DFT results

La7Pd3 [P63mc]
functional: r²SCAN
high-energy cut-off of the phonon spectrum: 16 meV

Ta3AlC2 [P63/mmc]
functional: r²SCAN
high-energy cut-off of the phonon spectrum: 87 meV

chalcopyrite-type ZGP, electron carriers
functional: PBEsol on HSE06 bands with spin–orbit coupling
remark: The power factor isn't converged with the carriers' mesh of wavevectors
high-energy cut-off of the phonon spectrum: 49 meV

hexagonal GeTi2 [P-62m]
functional: r²SCAN
high-energy cut-off of the phonon spectrum: 45 meV

AlHf2N MAX phase
functional: r²SCAN
high-energy cut-off of the phonon spectrum: 69 meV